DFT results

- RbKAuP (#40): r²SCAN unit cell volume 476.5 Å³, number of atoms in the cell 16
- InGaPAs (#17): PBEsol unit cell volume (8 atoms) 191.6 Å³, volume per atom 23.96 Å³
- Ti4NbC3N2 (R-3m): PBEsol unit cell volume (hexagonal axes, 30 atoms) 297.0 Å³, volume per atom 9.901 Å³
- monoclinic calcium tin ruthenium oxide (Ca2SnRuO6) (#14): r²SCAN unit cell volume 238.8 Å³, number of formula units Z 2, volume per atom 11.94 Å³
- RhTe3 (C2/m): LDA unit cell volume (16 atoms) 400.8 Å³
- Mo$_3$Zn (#223): r2SCAN+rVV10 unit cell volume 119.4 Å³, number of atoms in the cell 8
- BaMg$_2$Co (#63): MACE-MPA-0 (machine-learned potential) unit cell volume 422.4 Å³, number of formula units Z 4, volume per atom 26.40 Å³
- RbZn$_2$AsS (#119): PET-MAD-S 1.6 (machine-learned potential) unit cell volume 267.0 Å³, number of atoms in the cell 10